{"compound": "Pd2Al with Sb substituted for 4 of the 8 Al atoms", "method": "r2SCAN meta-GGA", "volume change on forming from the elements [%]": -11.4, "heat of formation [eV/atom]": -0.624, "energy above competing phases [eV/atom]": 0.023}
{"compound": "Au5Sn with palladium occupying 2 out of 20 gold sites and zinc occupying 1 out of 4 tin sites", "method": "r2SCAN meta-GGA", "volume change on forming from the elements [%]": -3.77, "heat of formation [eV/atom]": -0.0959, "energy above competing phases [eV/atom]": 0.0411}